C12H12Cl3N2Sb [No. 2] / r2SCAN+rVV10 / average QTAIM charge of N: -1.38 e / average QTAIM charge of H: 0.08 e / average QTAIM charge of C: 0.17 e / average QTAIM charge of Sb: 1.72 e / average QTAIM charge of Cl: -0.64 e
CoGaCrO4 [No. 91] / r2SCAN+U / modulus of elasticity in shear: 80.8 GPa / elastic modulus (E): 213 GPa / Poisson's ratio (μ): 0.32 / mass density: 5.56 g/cm3 / bulk modulus (K): 194 GPa / universal anisotropic index: 0.56